Computed values

When O vacancy in Te2O5 in P21 (site 2a at 0.17 0.58 0.79) is calculated with r²SCAN with HSE06 band edges (remark: further charges may be stable), the zero phonon line (electron capture at charge +2) is 1.71 eV, the relaxation energy (electron capture at charge +2) is 0.86 eV, the mean phonon energy (electron capture at charge +2) is 44 meV, the classical barrier to nonradiative capture (electron capture at charge +2) is 0.21 eV, the emission peak if radiative (electron capture at charge +2) is 0.85 eV and the emission width at 300 K (electron capture at charge +2) is 0.55 eV.

When N on O's site in rock-salt BaO in Fm-3m is calculated with r²SCAN with HSE06 band edges, the zero phonon line (hole capture at charge -1) is 2.20 eV, the relaxation energy (hole capture at charge -1) is 0.75 eV, the mean phonon energy (hole capture at charge -1) is 33 meV, the lower bound on the Huang Rhys factor (hole capture at charge -1) is 22.8, the classical barrier to nonradiative capture (hole capture at charge -1) is 0.70 eV and the emission peak if radiative (hole capture at charge -1) is 1.45 eV.

When a vanadium-for-Sb substitution in monoclinic Sr2SmSbO6 in P21/c is calculated with r²SCAN with HSE06 band edges (remark: further charges may be stable), the zero phonon line (hole capture at charge -1) is 3.30 eV, the relaxation energy (hole capture at charge -1) is 0.86 eV, the mean phonon energy (hole capture at charge -1) is 75 meV, the lower bound on the Huang Rhys factor (hole capture at charge -1) is 11.5, the classical barrier to nonradiative capture (hole capture at charge -1) is 1.75 eV and the emission peak if radiative (hole capture at charge -1) is 2.45 eV.

When the S(P) defect in monoclinic MgP4 in P21/c (on the 4e position, fractional coordinates 0.25, 0.21, 0.75) is calculated with r²SCAN with HSE06 band edges, the zero phonon line (hole capture at charge 0) is 1.03 eV, the relaxation energy (hole capture at charge 0) is 0.58 eV, the mean phonon energy (hole capture at charge 0) is 25 meV, the lower bound on the Huang Rhys factor (hole capture at charge 0) is 23.6, the classical barrier to nonradiative capture (hole capture at charge 0) is 0.09 eV and the emission peak if radiative (hole capture at charge 0) is 0.45 eV.

We ran r²SCAN+rVV10 with HSE06 band edges on the Cr(Mg) defect in tetragonal ordered Mg0.25Cd0.25Zn0.5Se in I-42m and found that its zero phonon line (electron capture at charge +1) is 1.44 eV, its relaxation energy (electron capture at charge +1) is 0.29 eV, its mean phonon energy (electron capture at charge +1) is 23 meV, its lower bound on the Huang Rhys factor (electron capture at charge +1) is 12.6, its classical barrier to nonradiative capture (electron capture at charge +1) is 1.12 eV and its emission peak if radiative (electron capture at charge +1) is 1.14 eV.

We ran r²SCAN with HSE06 band edges on the Tl(Pb) defect in triclinic Pb2B2O5 in P1 (site 1a: 0.57 0.95 0.86) and found that its zero phonon line (electron capture at charge 0) is 2.79 eV, its relaxation energy (electron capture at charge 0) is 0.90 eV, its mean phonon energy (electron capture at charge 0) is 56 meV, its classical barrier to nonradiative capture (electron capture at charge 0) is 0.99 eV, its emission peak if radiative (electron capture at charge 0) is 1.89 eV and its emission width at 300 K (electron capture at charge 0) is 0.59 eV.

We ran r²SCAN+rVV10 with HSE06 band edges on the Br(i) defect in rhombohedral K8At5Br3 in R-3m and found that its zero phonon line (electron capture at charge 0) is 2.11 eV and its relaxation energy (electron capture at charge 0) is 1.79 eV.

We ran r²SCAN with HSE06 band edges on Cr on As's site in AuAsO4 in C2/c and found that its zero phonon line (electron capture at charge +1) is 2.42 eV, its relaxation energy (electron capture at charge +1) is 0.36 eV, its mean phonon energy (electron capture at charge +1) is 80 meV, its lower bound on the Huang Rhys factor (electron capture at charge +1) is 4.6 and its emission peak if radiative (electron capture at charge +1) is 2.05 eV.

We ran r²SCAN with HSE06 band edges on the B(Si) defect in orthorhombic Si2(CN2)N2 in Aea2 (remark: further charges may be stable) and found that its zero phonon line (electron capture at charge 0) is 4.00 eV and its mean phonon energy (electron capture at charge 0) is 102 meV.

We ran r²SCAN+rVV10 with HSE06 band edges on the F(S) defect in monoclinic GeSeS in P21/c and found that its zero phonon line (hole capture at charge 0) is 1.38 eV, its relaxation energy (hole capture at charge 0) is 0.90 eV, its mean phonon energy (hole capture at charge 0) is 16 meV, its lower bound on the Huang Rhys factor (hole capture at charge 0) is 57.2 and its classical barrier to nonradiative capture (hole capture at charge 0) is 0.06 eV.

We ran r²SCAN+rVV10 with HSE06 band edges on the Vac(O) defect in beta-TeO2 (Wyckoff site 8c, atomic coordinates 0.21, 0.08, 0.67) (remark: further charges may be stable) and found that its zero phonon line (hole capture at charge +1) is 1.66 eV, its relaxation energy (hole capture at charge +1) is 1.43 eV, its mean phonon energy (hole capture at charge +1) is 30 meV, its lower bound on the Huang Rhys factor (hole capture at charge +1) is 47.6 and its classical barrier to nonradiative capture (hole capture at charge +1) is 0.01 eV.

We ran r²SCAN+rVV10 with HSE06 band edges on the Cl(O) defect in triclinic C2H8NNaO6P2 in P-1 (Wyckoff position 2i (0.24, 0.47, 0.63)) and found that its zero phonon line (hole capture at charge -1) is 4.10 eV, its relaxation energy (hole capture at charge -1) is 1.75 eV, its mean phonon energy (hole capture at charge -1) is 87 meV, its classical barrier to nonradiative capture (hole capture at charge -1) is 0.79 eV, its emission peak if radiative (hole capture at charge -1) is 2.35 eV and its emission width at 300 K (hole capture at charge -1) is 0.95 eV.

We ran r²SCAN with HSE06 band edges on the S(Zn) defect in orthorhombic ordered Hg0.5Zn0.5S in Pmn21 and found that its zero phonon line (electron capture at charge +1) is 1.02 eV, its relaxation energy (electron capture at charge +1) is 0.48 eV, its mean phonon energy (electron capture at charge +1) is 22 meV, its lower bound on the Huang Rhys factor (electron capture at charge +1) is 21.3, its classical barrier to nonradiative capture (electron capture at charge +1) is 0.15 eV and its emission peak if radiative (electron capture at charge +1) is 0.54 eV.

We ran r²SCAN with HSE06 band edges on the Y(i) defect in cubic Y(BH4)3 in Fm-3c (remark: further charges may be stable) and found that its zero phonon line (electron capture at charge +3) is 3.34 eV, its relaxation energy (electron capture at charge +3) is 0.74 eV, its mean phonon energy (electron capture at charge +3) is 79 meV, its classical barrier to nonradiative capture (electron capture at charge +3) is 2.30 eV, its emission peak if radiative (electron capture at charge +3) is 2.60 eV and its emission width at 300 K (electron capture at charge +3) is 0.60 eV.

We ran r²SCAN+rVV10 with HSE06 band edges on N on S's site in Mg2Cd3TeS4 in I-4m2 (site 4f at 0 0.5 0.64) (remark: further charges may be stable) and found that its zero phonon line (electron capture at charge 0) is 1.37 eV.

We ran r²SCAN with HSE06 band edges on the Cl(O) defect in wolframite-type ZnWO4 (4g site at (0.24, 0.12, 0.6)) and found that its zero phonon line (hole capture at charge 0) is 3.57 eV, its relaxation energy (hole capture at charge 0) is 0.82 eV, its mean phonon energy (hole capture at charge 0) is 70 meV, its lower bound on the Huang Rhys factor (hole capture at charge 0) is 11.7, its classical barrier to nonradiative capture (hole capture at charge 0) is 2.30 eV and its emission peak if radiative (hole capture at charge 0) is 2.75 eV.

When the H(i) defect in orthorhombic CdSbS2Cl in Pnma is calculated with r²SCAN with HSE06 band edges, the zero phonon line (hole capture at charge -1) is 1.42 eV and the classical barrier to nonradiative capture (hole capture at charge -1) is 0.03 eV.

When Sr vacancy in Sr4CaO5 in I4/m is calculated with r²SCAN with HSE06 band edges, the zero phonon line (electron capture at charge -1) is 3.59 eV, the relaxation energy (electron capture at charge -1) is 0.90 eV, the mean phonon energy (electron capture at charge -1) is 41 meV, the lower bound on the Huang Rhys factor (electron capture at charge -1) is 22.2, the classical barrier to nonradiative capture (electron capture at charge -1) is 2.00 eV and the emission peak if radiative (electron capture at charge -1) is 2.69 eV.

We ran r²SCAN+rVV10 with HSE06 band edges on the Se(i) defect in rhombohedral NaSmSe2 in R-3m (remark: further charges may be stable) and found that its zero phonon line (electron capture at charge +2) is 2.11 eV, its relaxation energy (electron capture at charge +2) is 1.14 eV, its mean phonon energy (electron capture at charge +2) is 16 meV, its lower bound on the Huang Rhys factor (electron capture at charge +2) is 72.3, its classical barrier to nonradiative capture (electron capture at charge +2) is 0.20 eV and its emission peak if radiative (electron capture at charge +2) is 0.97 eV.

When the Cl(O) defect in beta-Cs2SO4 (Wyckoff site 4c, atomic coordinates 0.44, 0.25, 0.59) is calculated with r²SCAN with HSE06 band edges, the zero phonon line (hole capture at charge -1) is 3.61 eV, the relaxation energy (hole capture at charge -1) is 1.48 eV, the mean phonon energy (hole capture at charge -1) is 59 meV, the classical barrier to nonradiative capture (hole capture at charge -1) is 0.77 eV, the emission peak if radiative (hole capture at charge -1) is 2.14 eV and the emission width at 300 K (hole capture at charge -1) is 0.77 eV.

We ran r²SCAN with HSE06 band edges on the Al(Zr) defect in orthorhombic CaZr2TeO8 in Cmmm and found that its zero phonon line (electron capture at charge 0) is 2.45 eV, its relaxation energy (electron capture at charge 0) is 1.95 eV, its mean phonon energy (electron capture at charge 0) is 70 meV, its lower bound on the Huang Rhys factor (electron capture at charge 0) is 27.9 and its classical barrier to nonradiative capture (electron capture at charge 0) is 0.03 eV.

We ran r²SCAN with HSE06 band edges on the C(N) defect in monoclinic ordered Sc0.125Al0.875N in Cm (4b site (0.03, 0.26, 0.18)) (remark: further charges may be stable) and found that its zero phonon line (electron capture at charge 0) is 2.72 eV, its relaxation energy (electron capture at charge 0) is 0.72 eV, its mean phonon energy (electron capture at charge 0) is 69 meV, its lower bound on the Huang Rhys factor (electron capture at charge 0) is 10.4, its classical barrier to nonradiative capture (electron capture at charge 0) is 1.41 eV and its emission peak if radiative (electron capture at charge 0) is 2.01 eV.

When Ge on S's site in β-GeS2 in P21/c (site 4e at 0.33 0.03 0.8) is calculated with r²SCAN+rVV10 with HSE06 band edges, the zero phonon line (electron capture at charge +2) is 2.37 eV, the relaxation energy (electron capture at charge +2) is 1.03 eV, the mean phonon energy (electron capture at charge +2) is 16 meV, the classical barrier to nonradiative capture (electron capture at charge +2) is 0.43 eV, the emission peak if radiative (electron capture at charge +2) is 1.34 eV and the emission width at 300 K (electron capture at charge +2) is 0.55 eV.

We ran HSE06 hybrid DFT on Co on Si's site in 4H-SiC in P63mc (site 2b at 1/3 2/3 0.25) and found that its zero phonon line (hole capture at charge -2) is 1.80 eV, its relaxation energy (hole capture at charge -2) is 0.33 eV, its mean phonon energy (hole capture at charge -2) is 84 meV, its lower bound on the Huang Rhys factor (hole capture at charge -2) is 3.9, its classical barrier to nonradiative capture (hole capture at charge -2) is 1.66 eV and its emission peak if radiative (hole capture at charge -2) is 1.47 eV.

We ran r²SCAN+rVV10 with HSE06 band edges on the C(P) defect in orthorhombic GeP2 in Pbam (Wyck. 4h, x/a = 0.05, y/b = 0.9, z/c = 0.5) and found that its zero phonon line (electron capture at charge 0) is 0.91 eV, its relaxation energy (electron capture at charge 0) is 0.28 eV, its mean phonon energy (electron capture at charge 0) is 31 meV, its lower bound on the Huang Rhys factor (electron capture at charge 0) is 8.9, its classical barrier to nonradiative capture (electron capture at charge 0) is 0.36 eV and its emission peak if radiative (electron capture at charge 0) is 0.63 eV.

We ran r²SCAN with HSE06 band edges on O vacancy in MgSe2O5 in Pbcn (site 8d at 0.19 0.21 0.16) (remark: further charges may be stable) and found that its zero phonon line (electron capture at charge +1) is 2.73 eV, its relaxation energy (electron capture at charge +1) is 0.78 eV, its mean phonon energy (electron capture at charge +1) is 69 meV, its lower bound on the Huang Rhys factor (electron capture at charge +1) is 11.3, its classical barrier to nonradiative capture (electron capture at charge +1) is 1.21 eV and its emission peak if radiative (electron capture at charge +1) is 1.95 eV.

When the Al(Zn) defect in orthorhombic ZnV2O6 in Pbcn is calculated with r²SCAN with HSE06 band edges (remark: further charges may be stable), the zero phonon line (hole capture at charge 0) is 2.97 eV, the relaxation energy (hole capture at charge 0) is 0.59 eV, the mean phonon energy (hole capture at charge 0) is 77 meV, the lower bound on the Huang Rhys factor (hole capture at charge 0) is 7.7, the classical barrier to nonradiative capture (hole capture at charge 0) is 2.38 eV and the emission peak if radiative (hole capture at charge 0) is 2.38 eV.

We ran r²SCAN+rVV10 with HSE06 band edges on N on Se's site in Janus SnSeS in P3m1 and found that its zero phonon line (hole capture at charge -1) is 0.87 eV.

When O vacancy in BaCaO2 in Pnma (site 4c at 0.16 0.25 0.75) is calculated with r²SCAN with HSE06 band edges (remark: further charges may be stable), the zero phonon line (hole capture at charge +1) is 2.34 eV, the relaxation energy (hole capture at charge +1) is 0.79 eV, the mean phonon energy (hole capture at charge +1) is 43 meV, the lower bound on the Huang Rhys factor (hole capture at charge +1) is 18.4, the classical barrier to nonradiative capture (hole capture at charge +1) is 0.77 eV and the emission peak if radiative (hole capture at charge +1) is 1.55 eV.

We ran r²SCAN+rVV10 with HSE06 band edges on the N(Se) defect in tetragonal ordered Sr0.5Ca0.5Se in P4/nmm (Wyckoff site 2c, atomic coordinates 0.25, 0.25, 0.87) (remark: further charges may be stable) and found that its zero phonon line (electron capture at charge 0) is 1.73 eV, its relaxation energy (electron capture at charge 0) is 0.70 eV, its mean phonon energy (electron capture at charge 0) is 19 meV, its lower bound on the Huang Rhys factor (electron capture at charge 0) is 36.3, its classical barrier to nonradiative capture (electron capture at charge 0) is 0.38 eV and its emission peak if radiative (electron capture at charge 0) is 1.03 eV.

We ran r²SCAN with HSE06 band edges on the Cl(O) defect in cubic Mg6TiO8 in Fm-3m (on the 24e position, fractional coordinates 0.23, 0, 0) and found that its zero phonon line (hole capture at charge 0) is 4.45 eV, its mean phonon energy (hole capture at charge 0) is 70 meV and its emission peak if radiative (hole capture at charge 0) is 3.20 eV.

We ran r²SCAN with HSE06 band edges on the Sn(Mg) defect in tetragonal Ag2MgSnS4 in I-4 (remark: further charges may be stable) and found that its zero phonon line (electron capture at charge +2) is 1.00 eV, its relaxation energy (electron capture at charge +2) is 0.40 eV, its mean phonon energy (electron capture at charge +2) is 26 meV, its lower bound on the Huang Rhys factor (electron capture at charge +2) is 15.1, its classical barrier to nonradiative capture (electron capture at charge +2) is 0.23 eV and its emission peak if radiative (electron capture at charge +2) is 0.60 eV.